{"compound": "wurtzite magnesium selenide", "method": "DFT (LDA)", "remark": "doubtful: it includes the strain energy of another functional's geometry", "energy relative to the rocksalt structure [meV/atom]": 52.25}
{"compound": "zinc-blende lithium iodide", "method": "PBE+D3(BJ)", "remark": "doubtful: it includes the strain energy of another functional's geometry", "energy relative to the rocksalt structure [meV/atom]": 31.64}